Calculated properties

Within r²SCAN, Ag2CdGeTeSe3 [Cm] is found to have a density of 5.720 g/cm³, a mean distance to the nearest neighbour of 2.514 Å, a lattice constant a of 8.575 Å, a lattice constant b of 8.418 Å, a lattice constant c of 7.448 Å and a β of the conventional cell of 124.3 °.
rhombohedral B6MoNb2 [R-3m] was studied in r²SCAN, where its density equals 7.05 g/cm³, its energy above competing phases equals 77 meV/atom, its cohesive energy equals 6.77 eV/atom and its states at Fermi level equals 0.40 per eV per atom.